Crystal & Space group & Functional & Dimensionless magnetic hardness (κ) & Theoretical limit of the magnetic energy product (BH)_max [kJ/m³] & Total spin magnetisation (μ₀M_spin) [T] \\
\hline
Fe14RuIr & Cmmm & r2SCAN + spin-orbit coupling & 0.41 & 1001 & 2.37 \\